Formula, Symmetry, Method, Result
"NbAs(001) (I4₁md) grown on ZrGe(010) (Pnma), coincidence cell 4", -, r2SCAN+rVV10, shortest distance across 2.56 Å; contact potential 0.871 eV
TlBiCdBr₆, "P3̄1c, no. 163", r2SCAN+rVV10, "electrons per atom (filled shells, Tl 6s) 2.0; band centre from the valence band top (filled shells, Tl 6s) -3.34 eV; electrons per atom (filled shells, Tl 6p) 0.8; electrons per atom (filled shells, Bi 6s) 2.0; band centre from the valence band top (filled shells, Bi 6s) -9.63 eV; electrons per atom (filled shells, Bi 6p) 2.0"